DFT results

When undoped GeBi2Te4 (R-3m) is measured, the optical gap is 0.23 eV (298 K).
Task: estimate the ωB97X result for magnesium replacing germanium (MgGe) in GeBi2Te4 (R-3m, no. 166) (on 1 of 4 sublattice sites).
Answer: calculated maximum gap around the Fermi energy 4.774 eV and calculated electronic gap between occupied and empty levels 4.774 eV

Q: What does HSE06 give for Ba3Sc2O5Se (P4/mmm, no. 123)?
A: The calculated minimum direct band gap is 3.58 eV, the calculated SOC-corrected band gap is 3.28 eV and the calculated direct gap E_g,dir with spin-orbit coupling included is 3.43 eV.

Task: estimate the Meep, on r²SCAN+U with the gap of HSE06 result for La4Co3O9 (Pnma).
Answer: wire-grid polarisation extinction ratio for 365 nm light 0.1 dB and pass-axis transmittance of the wire grid at 365 nm 96 %

Q: What does r2SCAN give for CrMnCoSi (F-43m, no. 216)?
A: The bare plasma frequency ω_pl is 1.74 eV, the square root of the mean-square Fermi velocity is 2.03 ×10⁵ m/s, the resistivity–mean free path product (ρλ) is 35.9 ×10⁻¹⁶ Ω m² and the spin polarization P of the electric current is 100 %.

Task: estimate the r²SCAN+rVV10 result for C3H9BF3P (P2_1/m, no. 11).
Answer: average self-force constant of C 766 N/m, average self-force constant of H 223 N/m, average self-force constant of B 523 N/m, average self-force constant of P 582 N/m and average self-force constant of F 207 N/m

Q: What does r²SCAN+rVV10 give for C16H12F5NO2 (P2_1, no. 4)?
A: The principal component of the electric field gradient at the nitrogen site is -6.89 ×10²¹ V/m², the asymmetry parameter η of the N EFG tensor is 0.41, the N quadrupolar coupling magnitude is 3.40 MHz and the highest NQR transition frequency for N is 2.90 MHz.

Q: What does r2SCAN give for Sc3AsOS (P2_1/m, no. 11)?
A: The resistivity × MFP, worst axis is 91.6 ×10⁻¹⁶ Ω m².

Q: What does HSE06 give for NaLaRe2O6 (Pmc2_1, no. 26)?
A: The magnetic moment is 0.00 Bohr magnetons per atom.

Task: estimate the r2SCAN result for the TbAg8Al4(101) surface (I4/mmm, no. 139).
Answer: surface energy 1.15 J/m²

Task: estimate the r²SCAN+D3(BJ) result for Cu3Nb2S8 (P-3m1, no. 164).
Answer: ρ_calc 3.777 g/cm3, average nearest-neighbor distance 2.300 Å, lattice parameter a 7.267 Å, c lattice constant 6.085 Å and average of the 4 shortest interatomic distances from the Cu site 2.412 Å

Task: estimate the r²SCAN+rVV10 result for ZrVSbO7 (Cmce, no. 64).
Answer: ρ_calc 4.45 g/cm3, formation energy ΔE_cp relative to the most competing phases 59 meV per atom and cohesive energy 5.86 eV per atom

Experimentally, ZrO2 (monoclinic, P21/c) has a mean surface energy of 3.4 J/m² (surface enthalpy, anhydrous surface, averaged over facets, calorimetry on nanoparticles).
Q: What does r2SCAN give for the monoclinic ZrO2(11-1) surface (P2_1/c, no. 14)?
A: The surface energy is 1.16 J/m².

Task: estimate the r2SCAN result for AgCu2Sc3Se6 (C2/m, no. 12).
Answer: a-axis lattice thermal conductivity at room temperature (r2SCAN, phonon BTE) 0.98 W/mK, κ_ph(300 K) parallel to b from the Peierls–Boltzmann equation at the r²SCAN level 1.08 W/mK, c-axis phonon thermal conductivity κ_ph at room temperature (Boltzmann transport equation, r²SCAN meta-GGA) 0.72 W/mK, κ-weighted median phonon MFP (r2SCAN, BTE, 300 K) 6.1 nm, r2SCAN-BTE orientationally averaged lattice thermal conductivity at room temperature in the isotopically pure limit 0.93 W/mK and four-phonon contribution to the total scattering rate of heat-carrying phonons at room temperature (BTE, r2SCAN) 19.0 %

Q: What does r2SCAN give for HfWSi (Pnma, no. 62)?
A: The lattice parameter a is 6.911 Å, the unit-cell edge length b is 3.499 Å and the c lattice constant is 8.158 Å.

Task: estimate the r2SCAN result for ZnAlCrS4 (Imma, no. 74).
Answer: mean Bader atomic volume of zinc 13.3 Å^3, mean Bader atomic volume of aluminum 4.5 Å^3, mean Bader atomic volume of chromium 9.6 Å^3 and mean Bader atomic volume of sulfur 24.4 Å^3

Q: What does r²SCAN+SOC give for CrN (P6_3/mmc, no. 194)?
A: The magnetic anisotropy constant K is -0.78 MJ/m³ and the MAE is -0.086 meV per magnetic atom.

Task: estimate the r²SCAN+rVV10 result for K9O2Br3F (P-3m1, no. 164).
Answer: CIE 1976 lightness 16, a* coordinate in CIELAB color space -4, CIELAB b* -16 and C*_ab 17

Task: estimate the r2SCAN result for BaTiF6 (R-3m, no. 166) (uniaxially strained by +2.4% along [11-20], zero transverse strain).
Answer: calculated smallest valence-to-conduction band gap at the same k-point 5.167 eV

Task: estimate the r²SCAN+U+rVV10 result for K3Tl3CrBr8 (C2/m, no. 12).
Answer: Cr magnetic moment 3.62 μB

Q: What does r²SCAN+SOC give for CB electrons in AgScP2Se6 (P-31c, no. 163)?
A: The Seebeck coefficient S at room temperature and doping concentration 1e+18 cm⁻³ is -713 μV K⁻¹, the Seebeck coefficient S at room temperature and doping concentration 1e+19 cm⁻³ is -514 μV K⁻¹, the Seebeck coefficient S at room temperature and doping concentration 1e+20 cm⁻³ is -315 μV K⁻¹ and the Seebeck coefficient S at room temperature and doping concentration 1e+21 cm⁻³ is -117 μV K⁻¹.

Task: estimate the r2SCAN result for Ti5VC6 (C2/m, no. 12).
Answer: root-mean-square displacement of Ti along one axis at 0 K 0.035 Å, root-mean-square displacement of V along one axis at 0 K 0.039 Å and root-mean-square displacement of C along one axis at 0 K 0.050 Å

Task: estimate the r2SCAN result for YZr2CN2 (P4/nmm, no. 129).
Answer: magnetic moment 0.00 Bohr magnetons per atom

Task: estimate the HSE06 result for Sn in place of Si at the interface of WSi2(110) on Si(111) (1.95×10¹⁴ per cm²) (remark: an idealized interface; the same calculation in r2SCAN failed its lab check).
Answer: electron injection barrier at the contact 0.28 eV and Φ_Bp 0.88 eV

Task: estimate the PBEsol result for TiIr2RhAl4 (R-3m, no. 166) (remark: not the ground state).
Answer: bulk modulus B 196 GPa